Computed values

Task: estimate the r²SCAN result for hexagonal ZrPdGe (No. 186).
Answer: volume of the conventional unit cell 106.6 Å³ and number of atoms in the cell 6

Q: What does GGA-PBEsol give for Ta (P2/m)?
A: The cell volume V (12 atoms) is 212.9 Å³ and the volume per atom is 17.74 Å³.

Q: What does PET-MAD-S 1.6 (machine-learned potential) give for rhombohedral AsTlF6 (No. 148)?
A: The cell volume V (hexagonal axes, 24 atoms) is 359.7 Å³ and the volume per atom is 14.99 Å³.

Q: What does BEEF-vdW give for ZrScP4 (P6/mmm)?
A: The unit cell volume is 99.11 Å³ and the number of formula units Z is 1.